cesium [Fm3̄m, #225] by r²SCAN -> cell volume V (4 atoms) 497.9 Å³
AcHPd₃ [Pm3̄m, #221] by r²SCAN -> conventional cell volume (5 atoms) 81.75 Å³
CuTa [R3̄m, #166] by ADP (force field) (remark: doubtful: it relaxed to a cell whose proportions differ from the given one's by over 8%) -> unit-cell volume (hexagonal axes, Z = 3) 96.20 Å³
MoZr2C3 [P3m1] by HSE06 -> unit cell volume (Z = 1) 89.30 Å³, volume per atom 14.88 Å³
hcp Ni [P63/mmc] by r²SCAN -> cell volume V 21.16 Å³, number of atoms in the cell 2, volume per atom 10.58 Å³
BaCa₃Sb₄Sn₂ [C2, #5] by PET-MAD-S 1.6 (machine-learned potential) -> unit-cell volume 625.0 Å³, number of formula units Z 2
ordered BiTe₀.₅S₂.₅ [Pbam, #55] by r2SCAN+rVV10 -> unit cell volume (16 atoms) 378.6 Å³, volume per atom 23.66 Å³
Al₂Ga₅Zn [P1̄, #2] by r²SCAN -> conventional cell volume (Z = 1) 134.0 Å³, volume per atom 16.75 Å³
Nb₅Ru₇TiW [Amm2, #38] by r²SCAN -> volume of the conventional unit cell 435.1 Å³, number of formula units Z 2
CdSnTe₄Tl₂ [I4̄2m, #121] by HSEsol -> volume of the conventional unit cell (16 atoms) 509.1 Å³
IrTeI [C2/m] by r2SCAN+rVV10 -> conventional cell volume 335.6 Å³, number of atoms in the cell 12, volume per atom 27.97 Å³
ordered Sn₀.₁Ge₀.₈Si₀.₁ [Cm, #8] by PBE -> unit cell volume 495.4 Å³, number of atoms in the cell 20, volume per atom 24.77 Å³
Al₂NiTa₆ [P6̄2m, #189] by r²SCAN -> cell volume V 150.4 Å³, number of formula units Z 1, volume per atom 16.71 Å³
AsGaIn₃Sb₃ [R3m, #160] by PET-MAD-S 1.6 (machine-learned potential) -> cell volume (hexagonal axes) 763.0 Å³, number of formula units Z 3
AsB₄InPSb₃ [P1, #1] by r²SCAN -> conventional cell volume 181.2 Å³, number of atoms in the cell 10
In3PbBi [P21/m] by MACE-MPA-0 (machine-learned potential) (remark: doubtful) -> unit cell volume 295.0 Å³, number of atoms in the cell 10, volume per atom 29.50 Å³